compound; space group; method; unscreened plasma frequency [eV]; vF,rms [×10⁵ m/s]; resistivity–mean free path product (ρλ) [×10⁻¹⁶ Ω m²]; min. plasma freq. [eV]; highest plasma frequency ωp in any direction [eV]; ρ0λ along the best axis [×10⁻¹⁶ Ω m²]
CoIr3; P-6m2, #187; r2SCAN; 5.99; 4.62; 7.25; 3.34; 6.95; 5.63